First-principles data

Crystal & Symmetry & Theory & Formation energy per atom [eV atom⁻¹] \\
\hline
hexagonal ZrNiCuAl & P6$_3$mc & DFT-HSE06 & -0.51 \\
monoclinic K$_3$NaFeCl$_6$ & C2/m & r2SCAN+U+rVV10 & -1.89 \\
monoclinic Zr$_2$Mn$_3$Ni$_4$ & C2/m & DFT-r2SCAN & -0.27 \\
orthorhombic BaPdNp$_2$S$_4$ & Cmcm & DFT-r2SCAN & -1.98 \\